According to DFT-r2SCAN, La2P4Rh3Ru (P-4m2) has a real part of the dielectric function at 633 nm of 5.0 and an imaginary relative permittivity (2nk) at 633 nm of 16. According to DFT-r2SCAN, Ag4CaMg (P6/mmm) has a real part of the dielectric function at 633 nm of -19 and an imaginary relative permittivity (2nk) at 633 nm of 9.0. According to DFT-r2SCAN, AuPdSc (I4mm) has a real part of the dielectric function at 633 nm of 5.0 and an imaginary relative permittivity (2nk) at 633 nm of 5.3. At the DFT-r2SCAN level, RuIrGe2 (Pmc21) shows a real part of the dielectric function at 633 nm of 15 and an imaginary relative permittivity (2nk) at 633 nm of 15. At the DFT-r2SCAN level, AgBa2In3Sn4 (P-4m2) shows a real part of the dielectric function at 633 nm of -0.61 and an imaginary relative permittivity (2nk) at 633 nm of 24. According to DFT-r2SCAN, Ag3BaSn (Imma) has a real part of the dielectric function at 633 nm of -5.8 and an imaginary relative permittivity (2nk) at 633 nm of 13. At the DFT-r2SCAN level, PdYZn (Pnma) shows a real part of the dielectric function at 633 nm of -6.8 and an imaginary relative permittivity (2nk) at 633 nm of 14. According to DFT-r2SCAN, Ag4Al6Ba (P-6m2) has a real part of the dielectric function at 633 nm of -13 and an imaginary relative permittivity (2nk) at 633 nm of 22. According to DFT-r2SCAN, AgMgPd (Cm) has a real part of the dielectric function at 633 nm of -9.2 and an imaginary relative permittivity (2nk) at 633 nm of 9.8. According to DFT-r2SCAN, Au4Mg5Ni (P4/mmm) has a real part of the dielectric function at 633 nm of -24 and an imaginary relative permittivity (2nk) at 633 nm of 17. According to DFT-r2SCAN, CaIn2Mg2Sr (P-3m1) has a real part of the dielectric function at 633 nm of -5.5 and an imaginary relative permittivity (2nk) at 633 nm of 18. At the DFT-r2SCAN level, Cu2Y2Zn (Immm) shows a real part of the dielectric function at 633 nm of -12 and an imaginary relative permittivity (2nk) at 633 nm of 13.